According to PET-MAD-S 1.6 (machine-learned potential), La2AlSi2 (space group Immm) has a volume of the unit cell (10 atoms) of 233.2 Å³.
According to r2SCAN+rVV10, laurionite-type barium hydroxide iodide has a unit cell volume (Z = 4) of 393.4 Å³.
At the DFT-r2SCAN level, BaVC (space group P4/nmm) shows a volume of the unit cell of 136.4 Å³, a number of formula units Z of 2 and a volume per atom of 22.73 Å³.
At the optB88-vdW level, Cs2MgSn3Se8 (space group P212121) shows a unit-cell volume of 1888 Å³, a number of atoms in the cell of 56 and a volume per atom of 33.72 Å³.